Y2ScAlN (P4/mmm) by r2SCAN meta-GGA => unit-cell volume (Z = 1) 100.9 Å³, volume per atom 20.17 Å³
Fe2BiSb3F16 (Cm) by HSE06 hybrid DFT => unit cell volume 676.4 Å³, number of formula units Z 2
Zn2MgAs2 (P-3m1) by HSEsol => unit cell volume (Z = 1) 93.50 Å³
Ta4Si3Ge (Pmmm) by PET-OMAD-S (machine-learned potential) => volume of the conventional unit cell 125.3 Å³, number of atoms in the cell 8
VTa2NbS8 (Pmmm) by PET-OMat-S (machine-learned potential) => volume of the unit cell (12 atoms) 240.7 Å³
V2NbZrN4 (Pmm2) by PET-OMat-S (machine-learned potential) => unit cell volume (Z = 1) 80.36 Å³, volume per atom 10.04 Å³
Sn3Te4 (C2/m) by r2SCAN meta-GGA (remark: doubtful) => cell volume V (14 atoms) 460.5 Å³
Al2Ga2As3Sb (R3m) by PET-OMAD-S (machine-learned potential) => unit cell volume (hexagonal axes) 580.4 Å³, number of formula units Z 3